Compound & Space group & Theory & Remark & Result \\
\hline
Ba2HoInTe5 & Cmc21 & r2SCAN+rVV10 & 4f moments left out & magnetic moment 0.00 μB per formula unit \\
rhombohedral Bi$_2$TeS$_2$ & R3m & r2SCAN+D4 & - & net magnetic moment 0.00 μB per formula unit \\
VO(AsO4) & P42/mbc & r2SCAN+rVV10 & - & net magnetic moment per formula unit 0.00 μB \\
AgBiSn2Se4 & C2/m & r2SCAN+rVV10 & - & magnetic moment 0.00 μB/formula unit \\
tetragonal BeSrF$_4$ & I4$_1$/amd & r2SCAN0 & - & magnetic moment 0.00 μB per formula unit \\
monoclinic CrKP$_2$O$_5$S$_2$ & C2 & r²SCAN & - & total magnetic moment 3.00 μB per formula unit \\
CaCdW2O8 & I-4 & r²SCAN & - & net moment 0.00 μB per formula unit \\
cubic AlPtSi & F-43m & r²SCAN & - & total spin moment 0.00 μB per formula unit \\
trigonal Ni$_8$CoMn$_2$Fe & P-31m & PBEsol+SOC & another spin order may be lower & total magnetic moment 15.06 μB per formula unit \\
CoCl2 & Fm-3m & r2SCAN+rVV10 & - & total spin moment per formula unit 0.00 μB \\
cubic TiNi$_2$Ge & Fm-3m & r²SCAN & - & magnetic moment 0.00 μB/formula unit \\
trigonal Pt$_2$Ti$_3$B$_4$ & P-3m1 & r²SCAN & - & total spin moment 0.00 μB/formula unit \\
orthorhombic Mn$_4$Y$_2$Ba$_2$O$_{11}$ & Cmmm & r2SCAN+U & - & magnetic moment 0.00 μB/formula unit \\
CsCl-type CoSi & Pm-3m & WC & - & total spin moment 0.50 μB per formula unit \\
orthorhombic InPt$_4$Sc & Amm2 & r²SCAN & - & net moment 0.00 μB per formula unit \\
monoclinic Si$_3$N$_4$ & C2/m & GGA-PBEsol & - & magnetic moment 0.00 μB/formula unit \\
rhombohedral Ni$_3$Mg$_2$Ge & R-3m & r2SCAN+rVV10 & - & magnetic moment per formula unit 0.00 μB \\
tetragonal CrCs$_2$F$_2$I$_4$ & I4/mmm & BEEF-vdW & another spin order may be lower & net magnetic moment 2.41 μB per formula unit \\
Ag2In2Te3Se & C2 & r2SCAN+rVV10 & - & net moment per formula unit 0.00 μB \\
Na2Zn4O5 & C2/m & r²SCAN & - & magnetic moment 0.00 μB/formula unit \\
orthorhombic RuHfPbSrO$_6$ & Pmmm & LDA & - & net magnetic moment 0.00 μB per formula unit \\
hexagonal CoK$_3$O$_3$Br & P6$_3$/m & r2SCAN+U & the magnetic order is undecided & magnetic moment 1.00 μB per formula unit \\
tetragonal GaPd$_4$La$_2$Ge$_3$ & P4mm & r²SCAN & - & total spin moment 0.00 μB/formula unit \\
triclinic Fe$_8$ZnCu$_3$O$_{16}$ & P1 & r2SCAN+U & - & net magnetic moment 23.00 μB per formula unit \\